Simulation summary

cubic LiCu3ZrTe4 (space group P-43m, no. 215) was studied in AM05, where its conduction-band effective mass equals 0.90 mₑ. Within r2SCAN+D3(BJ), monoclinic C7H4F2Se (space group P21/m, no. 11) (at a pressure of 0.5 GPa) (remark: doubtful: the cell isn't fully relaxed) is found to have a conduction-band effective mass of 1.40 mₑ. Within r2SCAN+rVV10, BaErAgTe3 (space group Cmcm) is found to have a conduction-band effective mass of 0.55 mₑ. Within r2SCAN+rVV10, Li2SnSe3 (space group Cc) is found to have a conduction-band effective mass of 0.38 mₑ. SbPCl4F6 (space group P4/n) was studied in r2SCAN+rVV10, where its conduction-band effective mass equals 2.70 mₑ. CsRbPdF4 (space group Pmmm) was studied in r2SCAN, where its conduction-band effective mass equals 5.40 mₑ. Within LAK, SnPbSb2O4Cl2 (space group Amm2) is found to have a conduction-band effective mass of 0.41 mₑ. monoclinic PtSiSb (space group P21/c, no. 14) was studied in r2SCAN, where its conduction-band effective mass equals 0.37 mₑ. YCuOSe (space group P4/nmm) was studied in LDA (VWN), where its conduction-band effective mass equals 0.23 mₑ. Within r2SCAN+rVV10, triclinic MgRu2O8 (space group P1, no. 1) is found to have a conduction-band effective mass of 5.20 mₑ. Within r2SCAN+rVV10, monoclinic Cs3Pa2UAs6 (space group C2/m, no. 12) is found to have a conduction-band effective mass of 16.00 mₑ. orthorhombic CaAg2SiSe4 (space group I222, no. 23) was studied in HISS, where its conduction-band effective mass equals 0.21 mₑ. trigonal Pr2H2Br3Cl (space group P3m1, no. 156) was studied in r2SCAN+rVV10, where its conduction-band effective mass equals 2.50 mₑ. Within LDA, C14H6Br2O2 (space group P-1) (remark: doubtful) is found to have a conduction-band effective mass of 2.97 mₑ. Na2Cu(C5O5)2·6H2O (space group P-1) was studied in r2SCAN+rVV10, where its conduction-band effective mass equals 18.00 mₑ. LiLuS2 (space group R-3m) (-4.5% biaxial strain in the (0001) plane, other dimensions held) was studied in HSE06, where its conduction-band effective mass equals 0.37 mₑ. Within r2SCAN+rVV10, monoclinic NaInSn2F8 (space group P2/m, no. 10) is found to have a conduction-band effective mass of 0.64 mₑ. orthorhombic MnPd3O6 (space group Cmmm, no. 65) was studied in r2SCAN+U, where its conduction-band effective mass equals 1.30 mₑ. Within r2SCAN+rVV10, monoclinic Cs3SiTe3 (space group C2/m, no. 12) is found to have a conduction-band effective mass of 0.62 mₑ. Within revTPSS, Mg2CdZnO4 (space group P4mm) is found to have a conduction-band effective mass of 0.24 mₑ. tetragonal ZnBeO2 (space group I-42d, no. 122) was studied in r2SCAN, where its conduction-band effective mass equals 0.39 mₑ. orthorhombic C2N2O3 (space group Pnma, no. 62) was studied in MS-PBEl, where its conduction-band effective mass equals 1.88 mₑ. monoclinic Tl2GeSe2S (space group C2/m, no. 12) was studied in r2SCAN+rVV10, where its conduction-band effective mass equals 0.51 mₑ. Within r2SCAN+rVV10, monoclinic CsFeScTe3 (space group P21/m, no. 11) is found to have a conduction-band effective mass of 5.10 mₑ. Within r2SCAN, trigonal ordered NaNbSe0.5S1.5 (space group P3m1, no. 156) is found to have a conduction-band effective mass of 0.65 mₑ. Within r2SCAN+rVV10, orthorhombic BaCu2ZrSe4 (space group I222, no. 23) is found to have a conduction-band effective mass of 0.64 mₑ. monoclinic KSnCl2F (space group P21/m, no. 11) was studied in r2SCAN+rVV10, where its conduction-band effective mass equals 0.74 mₑ. monoclinic Sr2Ba2Mg2P2BiSb (space group Cm, no. 8) was studied in PBEsol, where its conduction-band effective mass equals 0.17 mₑ. monoclinic PbLu2Te4 (space group P2/m, no. 10) was studied in r2SCAN+rVV10, where its conduction-band effective mass equals 0.44 mₑ. triclinic KGaSnSeS3 (space group P1, no. 1) was studied in LDA, where its conduction-band effective mass equals 0.34 mₑ. Within r2SCAN, tetragonal ordered CaGe0.5Si0.5N2 (space group I-4, no. 82) is found to have a conduction-band effective mass of 0.39 mₑ. orthorhombic Ca3(BO3)2 (space group Pnnm, no. 58) was studied in r2SCAN, where its conduction-band effective mass equals 0.58 mₑ.